Computed values

Task: estimate the DFT-PBEsol result for ordered Sn0.875Ge0.125 in P-43m.
Answer: bulk modulus K 44 GPa

Q: What does DFT-PBE give for titanium diselenide in P-3m1?
A: The E_f is -1.1 eV atom⁻¹.

Task: estimate the EAM (force field) result for WMo2Pt in P4/mmm (remark: without LO-TO splitting).
Answer: ω_max(Γ) 188 cm⁻¹

Q: What does DFT-PBE give for ordered CsI0.75Cl0.25 in Im-3m?
A: The harmonic mean of the directional hole effective masses is 0.876 mₑ, the Hill shear modulus is 8.11 GPa, the modulus of elasticity (Hill average) is 20.67 GPa, the ν_VRH is 0.275, the vL (polycrystal) is 2.444 km s⁻¹ and the transverse sound velocity vt of the polycrystalline aggregate is 1.361 km s⁻¹.